Simulation summary

Calculations on Pt5S3Se6Te (space group P3m1) with r2SCAN+D3(BJ) yield a unit cell volume of 306.0 Å³ and a number of formula units Z of 1.

Calculations on HfRu₂Si₂ (space group I4/mmm) with MACE-MPA-0 (machine-learned potential) yield a unit cell volume (Z = 2) of 157.1 Å³ and a volume per atom of 15.71 Å³.